Computed values

At the Boltzmann equation in r²SCAN+rVV10 level, trigonal KGa<sub>3</sub>SnP<sub>4</sub> (P3m1, trigonal) (temperature: 300) shows a mean lattice thermal conductivity at 300 K by the Boltzmann equation in r2SCAN of 10.51 W/(m K), a lattice thermal conductivity in r2SCAN with dispersion forces at 300 K in the worst direction of 3.27 W/(m K), a ratio of the lattice thermal conductivity in r2SCAN with dispersion forces at 300 K in the best direction to that in the worst of 4.3, a mean width of the phonons, as a share of their frequency, in r2SCAN with dispersion forces at 300 K of 0.7 % and a share of the lattice thermal conductivity that is tunnelling between modes at 300 K by the Boltzmann equation in r2SCAN of 0.67 %. At the Boltzmann equation in r²SCAN level, bixbyite La<sub>2</sub>O<sub>3</sub> (temperature: 300) shows a mean lattice thermal conductivity at 300 K by the Boltzmann equation in r2SCAN of 6.47 W/(m K), a lattice thermal conductivity in r2SCAN at 300 K in the worst direction of 6.50 W/(m K), a ratio of the best direction's lattice thermal conductivity to the worst's at 300 K by the Boltzmann equation in r2SCAN of 1.00, a mean width of the phonons, as a share of their frequency, at 300 K by the Boltzmann equation in r2SCAN of 2.30 % and a share of the lattice thermal conductivity that is tunnelling between modes at 300 K by the Boltzmann equation in r2SCAN of 12.00 %. At the Boltzmann equation in r²SCAN+rVV10 level, monoclinic Te<sub>5</sub>S (C2, monoclinic) (temperature: 300) shows a mean lattice thermal conductivity at 300 K by the Boltzmann equation in r2SCAN of 1.33 W/(m K), a lattice thermal conductivity in its worst direction at 300 K by the Boltzmann equation in r2SCAN of 0.83 W/(m K), a ratio of the best direction's lattice thermal conductivity to the worst's at 300 K by the Boltzmann equation in r2SCAN of 2.26, a mean width of the phonons, as a share of their frequency, at 300 K by the Boltzmann equation in r2SCAN of 2.35 % and a share of the lattice thermal conductivity that is tunnelling between modes at 300 K by the Boltzmann equation in r2SCAN of 4.69 %. According to Boltzmann equation in r²SCAN+rVV10, Be3TeSe2 (Cc) (temperature: 300) has a mean lattice thermal conductivity at 300 K by the Boltzmann equation in r2SCAN of 41.88 W/(m K), a lattice thermal conductivity in r2SCAN with dispersion forces at 300 K in the worst direction of 38.7 W/(m K), a ratio of the best direction's lattice thermal conductivity to the worst's at 300 K by the Boltzmann equation in r2SCAN of 1.15, a mean width of the phonons, as a share of their frequency, at 300 K by the Boltzmann equation in r2SCAN of 0.24 % and a share of the lattice thermal conductivity that is tunnelling between modes at 300 K by the Boltzmann equation in r2SCAN of 0.36 %. According to Boltzmann equation in r²SCAN, orthorhombic BeSiN<sub>2</sub> (Pmc2<sub>1</sub>, orthorhombic) (temperature: 300, grain: 20) has a mean lattice thermal conductivity at 300 K by the Boltzmann equation in r2SCAN of 195.37 W/(m K), a lattice thermal conductivity in its worst direction at 300 K by the Boltzmann equation in r2SCAN of 141.76 W/(m K), a ratio of the best direction's lattice thermal conductivity to the worst's at 300 K by the Boltzmann equation in r2SCAN of 1.94, a mean width of the phonons, as a share of their frequency, at 300 K by the Boltzmann equation in r2SCAN of 0.15 %, a share of the lattice thermal conductivity that is tunnelling between modes at 300 K by the Boltzmann equation in r2SCAN of 0.05 % and a mean lattice thermal conductivity in r2SCAN at 300 K in grains of 20 nm of 29.8 W/(m K). At the Boltzmann equation in r²SCAN+rVV10 level, Ag3TaTe4 (P-43m) (temperature: 300) shows a mean lattice thermal conductivity at 300 K by the Boltzmann equation in r2SCAN of 2.20 W/(m K), a lattice thermal conductivity in its worst direction at 300 K by the Boltzmann equation in r2SCAN of 2.20 W/(m K), a ratio of the best direction's lattice thermal conductivity to the worst's at 300 K by the Boltzmann equation in r2SCAN of 1.00, a mean width of the phonons, as a share of their frequency, at 300 K by the Boltzmann equation in r2SCAN of 2.15 % and a share of the lattice thermal conductivity that is tunnelling between modes at 300 K by the Boltzmann equation in r2SCAN of 2.34 %.